[LDA] KTaF6 [#166]: conventional cell volume (hexagonal axes) = 328.1 Å³, number of formula units Z = 3, volume per atom = 13.67 Å³